DFT results

When Br₂₄H₃₂N₈SiTe₃ (space group Pm3̄m) is calculated with HSE06+D3, the total magnetization per formula unit is 0.00 Bohr magnetons. We ran N12 on Mn₃S₂Te₂Zn (space group R3m) (remark: not the ground state) and found that its magnetic moment is 14.47 μB per formula unit. When FeMnPt₆ (space group P4/mmm) is calculated with WC, the magnetic moment is 8.69 μB/formula unit. When Na₂O₆SnTe (space group R3) is calculated with GGA-PBE, the magnetic moment is 0.00 μB per formula unit. When Bi₂PZr₆ (space group P6̄2m) is calculated with r²SCAN, the net moment per formula unit is 0.00 μB. When Fe₂Pd (space group Cmmm) is calculated with LDA (remark: another spin order may be lower), the total magnetic moment per formula unit is 4.57 μB. When Ca₈Sn₂Te₉ (space group P3̄m1) is calculated with r²SCAN, the total magnetic moment is 0.00 μB/formula unit. When CaPbV2O8 (space group C2) is calculated with r²SCAN+U, the magnetic moment is 0.00 μB/formula unit.